| compound | symmetry | theory | result |
|---|---|---|---|
| AlCuIn | P4/nmm | DFT (r2SCAN) | volume of the unit cell (Z = 2) 108.7 Å³ |
| CoNiSi₆Ti | P3m1 | DFT (PBE) | unit cell volume 128.1 Å³; number of formula units Z 1; volume per atom 14.23 Å³ |
| KSc2CuO4 | C2/m | DFT (PBEsol) | volume of the unit cell (Z = 2) 213.4 Å³ |
| GaGeLa₂ | Fm3̄m | DFT (LDA) | unit cell volume 395.1 Å³; number of formula units Z 4 |